With r2SCAN+SOC, we obtain for electrons in Ba4Te2SeS [P2/m] a maximum S²σ/τ at room temperature of 10 ×10¹⁰ W/(m K² s), a maximum S²σ/τ at 600 K of 29 ×10¹⁰ W/(m K² s) and a maximum S²σ/τ at 900 K of 53 ×10¹⁰ W/(m K² s).
Calculations on Ce2 Cu5 Zn2 [R-3m] with r²SCAN yield a g(EF) of 0.76 per eV per atom.